Simulation summary

compound  space group  theory  result
MgGeP2  I-42d  MS0  formation energy from the elements -0.41 eV per atom
In2LaYZn2  #164  PET-OMAD-S (machine-learned potential)  lowest optical phonon frequency at Γ (imaginary shown as negative) -30.02 cm^-1
sodium niobate  #33  r2SCAN shifted to the HSE06 gap  refractive index in the long-wavelength limit 2.16; high-frequency dielectric constant 4.65; index of refraction n for 589 nm light 2.23; long-wavelength birefringence 0.053; birefringence at a wavelength of 589 nm 0.068; νd 21
Bi2O2Te (103)/ZnAs2 (010)  -  r2SCAN+rVV10  work of separation per unit area 0.36 J m-2; shortest distance across the interface 2.74 angstrom; potential step due to the interface dipole -0.12 eV